Q: What does r2SCAN with HSE06 band edges give for the V(P) defect in AlGaP₂ (space group R3m) (3a (0, 0, 0.62)) (remark: further charges may be stable)?
A: The zero phonon line (hole capture at charge 0) is 1.21 eV, the relaxation energy (hole capture at charge 0) is 0.42 eV, the mean phonon energy (hole capture at charge 0) is 22 meV, the lower bound on the Huang Rhys factor (hole capture at charge 0) is 19.5, the classical barrier to nonradiative capture (hole capture at charge 0) is 0.37 eV and the emission peak if radiative (hole capture at charge 0) is 0.79 eV.

Q: What does r2SCAN+rVV10 give for Ac₂CeTe₆Tl₃ (space group C2/m)?
A: The magnetic moment is 0.08 μB/atom.

Task: estimate the HISS result for CoGe₂Ni₂W (space group P4mm) (in the unit cell of WPdNi₂Ge₂).
Answer: magnetic moment 0.50 μB/atom

Q: What does r²SCAN give for AlAu₅Ca (space group I4̄m2)?
A: The absorption of a small sphere in water (400 to 700 nm) is 22 μm²/μm³ and the absorption of a small sphere in water (700 to 1350 nm) is 4.3 μm²/μm³.

Q: What does r2SCAN+rVV10 with HSE06 band edges give for the ZnF₂(100)/CuBSe₂(101) heterojunction?
A: The valence offset (film less substrate) is -4.16 eV and the conduction offset (film less substrate) is -0.351 eV.

Task: estimate the r2SCAN+rVV10 result for SbScTeY (space group R3m).
Answer: reflectance (450 nm) 35 %, reflectance (550 nm) 37 %, reflectance (633 nm) 35 % and reflectance (650 nm) 35 %

Q: What does LDA give for KNaPRb (space group P6₃mc)?
A: The electron effective mass is 0.13 m_e.

Task: estimate the r²SCAN result for B₄Ir₃Pd₂Y₂ (space group Fmmm).
Answer: volume 13.9 Å³/atom

Task: estimate the r2SCAN+DMFT at 600 K with a fixed double counting, paramagnetic result for As₂BeGeMn₆Nb₆Si₂ (space group P3) (double counting: fixed, bands: r2scan, kelvin: 600).
Answer: paramagnet's gap by DMFT 0.0 eV, paramagnet's largest lasting local moment along one axis by DMFT 1.03 μB and largest instantaneous local moment along one axis by DMFT 2.26 μB

Q: What does r2SCAN+U give for AlCa₂O₅V (space group Cm)?
A: The computed band gap is 1.24 eV.

Q: What does r²SCAN give for AsGa₂In₂P₂Sb (space group P4̄) (superlattice with 2/2 periodicity)?
A: The volume is 25.6 Å³/atom.

Task: estimate the SG4 result for HfS₂Se₂Ti (space group P3̄m1).
Answer: density of states within about 0.4 eV of the Fermi level 0.356 states/eV per atom

Task: estimate the r2SCAN+rVV10 result for CsSnSb (space group P63mc).
Answer: bulk over shear modulus 1.75, longitudinal sound speed 2.93 km/s, transverse sound speed 1.67 km/s, mean sound speed 1.85 km/s, Debye temperature 160 K and minimum lattice thermal conductivity 0.29 W/(m K)

Task: estimate the r2SCAN+rVV10 result for NH4CsI2 (space group I41/amd).
Answer: distance to the next valence band 0.00 eV

Task: estimate the r²SCAN result for Rh₂ScTi (space group P4/mmm).
Answer: reflectance (450 nm) 43 %, reflectance (550 nm) 43 %, reflectance (633 nm) 48 % and reflectance (650 nm) 49 %

Q: What does HSE give for C₄MoTa₃ (space group R3̄m)?
A: The computed band gap is 0.00 eV.